Computed values

[r²SCAN+rVV10] Fm-3m TiN(100) on C2/m Zn2V2O7(110), fit 2 (remark: this method failed a lab check: work of separation): W_sep = 1.68 J m⁻²
[r²SCAN+rVV10] Cmc21 ZrGeTe4(010) on Fm-3m CeO2(110): W_sep = 0.344 J m⁻², shortest interatomic distance across the interface = 3.14 Å, interfacial dipole = 0.370 eV
[r²SCAN+rVV10] I4/mmm Y2BiO2(103) on Fm-3m ZrN(100): W_sep = 1.45 J m⁻², shortest interatomic distance across the interface = 2.12 Å, work function of Y₂BiO₂ minus that of ZrN = 1.35 eV
[r²SCAN+rVV10] Ga(010) on top of SiC(112̄0) (4H type) (remark: this method failed its lab check): W_sep = 2.37 J m⁻², work of adhesion Wad (at most 2γ_metal) = 2.37 J m⁻² [expt.: Ga on SiC: work of adhesion 0.35 J/m² (1073 K, liquid metal)]
[r²SCAN+rVV10] CuAu₃(111)/Mg(0001) junction: W_sep = 2.45 J m⁻², shortest interatomic distance across the interface = 2.59 Å, work function of CuAu₃ minus that of Mg = 1.31 eV
[r²SCAN+rVV10] MoSe₂(0001)/Sb₂Te₃(0001) junction: W_sep = 0.281 J m⁻², shortest interatomic distance across the interface = 3.62 Å, interfacial dipole = 0.0362 eV
[r²SCAN+rVV10] BAs(110)/Mg₃Sb₂(101̄1) junction: W_sep = 0.551 J m⁻², shortest interatomic distance across the interface = 2.23 Å, interfacial dipole = 1.12 eV
[r²SCAN+rVV10] Ni₃B(010)/LiNbO₂(0001) junction (remark: this method failed a lab check: work of separation): W_sep = 1.66 J m⁻²
[r²SCAN+rVV10] W(110) on top of molybdenum disilicide-structured WSi₂(001): W_sep = 5.02 J m⁻², work of adhesion Wad (at most 2γ_metal) = 5.02 J m⁻², Young contact angle θY = 73 degrees, interfacial distance = 2.02 Å
[r²SCAN+rVV10] PbS(111)/Cu₃AsS₄(010) junction: W_sep = 0.28 J m⁻², shortest interatomic distance across the interface = 3.05 Å, interfacial dipole = -0.69 eV
[r²SCAN+rVV10] NbGa₃(101)/Ca₄As₂O(001) junction (remark: this method failed a lab check: work of separation): W_sep = 1.33 J m⁻²
[r²SCAN+rVV10] ZrRh₃(100)/hexagonal C(0001) junction: W_sep = 1.23 J m⁻², shortest interatomic distance across the interface = 2.21 Å, work function of ZrRh₃ minus that of C = 0.26 eV